First-principles data

CaPtSn (space group P213)
functional: r²SCAN
electronic density of states near the Fermi level (within about 0.4 eV): 0.487 states/eV per atom

Co5Ge3 (space group No. 193)
functional: r²SCAN
electronic density of states near the Fermi level (within about 0.4 eV): 0.653 states/eV per atom
DOS spin polarization near EF: -50.74 %
max. atomic spin moment ms: 1.284 μ_B

ZrPt3S2Se6 (space group P3m1)
functional: MS1
electronic density of states near the Fermi level (within about 0.4 eV): 0.123 states/eV per atom

CoFeSr6C8 (space group No. 2)
functional: r²SCAN
electronic density of states near the Fermi level (within about 0.4 eV): 0.295 states/eV per atom
DOS spin polarization near EF: -6.47 %
max. atomic spin moment ms: 1.658 μ_B

MoNbS4 (space group Pmmn)
functional: DFT-LDA
electronic density of states near the Fermi level (within about 0.4 eV): 0.541 states/eV per atom

Sc2VNi9 (space group P4/mmm), Cr substituting for V, 1 in 4
functional: r²SCAN
electronic density of states near the Fermi level (within about 0.4 eV): 0.702 states/eV per atom

Cd12Gd3La (space group No. 187)
functional: HSE
electronic density of states near the Fermi level (within about 0.4 eV): 0.458 states/eV per atom
DOS spin polarization near EF: -6.99 %
max. atomic spin moment ms: 7.252 μ_B

MoPdNi2Ge2 (space group P4mm)
functional: TASK
remark: doubtful: the average over energy may be far from the value at the Fermi level itself, and can even change the other way
electronic density of states near the Fermi level (within about 0.4 eV): 0.710 states/eV per atom